DFT results

Crystal, Symmetry, Method, Result
Co2VSe4, C2/m, r2SCAN meta-GGA, energy above hull 40 meV/atom; cohesive energy 4.00 eV/atom; states at Fermi level 0.37 per eV per atom; unenhanced Sommerfeld coefficient 6.09 mJ/(mol K²); density 6.54 g/cm³
Ge2 Mn2 Tm1, "I4/mmm, #139", r2SCAN meta-GGA, energy above hull 0.0 meV/atom; states at Fermi level 0.52 per eV per atom; unenhanced Sommerfeld coefficient 6.10 mJ/(mol K²); density 7.99 g/cm³; net moment without 4f moments 0.00 μB per formula unit